{"compound": "Ga4O8V", "space_group": "C2/m", "method": "r2SCAN+U", "elastic stiffness C46 [GPa]": -7.2}
{"compound": "K2NiF4-type O4SnSr2", "space_group": "I4/mmm", "system": "Li at the Sr position (LiSr), in the growth environment that most promotes this defect", "method": "r2SCAN with HSE06 band edges", "defect formation energy at the valence band maximum (q = +1) [eV]": 1.75, "defect formation energy at the valence band maximum (q = 0) [eV]": 2.16, "defect formation energy at the valence band maximum (q = -1) [eV]": 3.33}
{"compound": "ordered Ba0.5Sr0.5Pd5", "space_group": "Pmmm", "method": "r2SCAN", "Drude plasma frequency [eV]": 4.08, "vF,rms [×10⁵ m/s]": 3.68, "ρ0λ product [×10⁻¹⁶ Ω m²]": 11.6, "minimum plasma frequency [eV]": 3.73, "maximum plasma frequency [eV]": 4.67, "ρλ along the most favorable axis [×10⁻¹⁶ Ω m²]": 8.06}
{"compound": "AgCuSnTe3", "space_group": "P21/m", "method": "r2SCAN+rVV10, for the best-conducting or the mean polarisation", "remark": "above a zero of ε1 at 2.07 eV that is too damped to count", "first plasmon energy Ep (best-conducting or mean polarisation) [eV]": 15.27}
{"compound": "c-In2O3", "system": "under biaxial strain of +3% in the (111) plane, other dimensions fixed", "method": "r2SCAN", "low-frequency dielectric constant": 12}
{"compound": "Au6InSc8Sn", "space_group": "C2/m", "method": "PET-OMAD-S (machine-learned potential)", "transverse acoustic velocity vT in polycrystalline form [km s⁻¹]": 1.801, "Debye temperature ΘD from the average sound velocity [K]": 224.0}
{"compound": "CrF6Si", "space_group": "P-1", "method": "r2SCAN+U", "convex hull distance ΔE_hull [meV atom⁻¹]": 0.0, "ρ_calc [g/cm^3]": 3.43}
{"compound": "monoclinic Ga2O3(100) with a tetragonal CoPt(001) overlayer", "method": "r2SCAN+rVV10", "shortest interatomic distance across the interface [Å]": 2.15, "interface dipole [eV]": 0.289}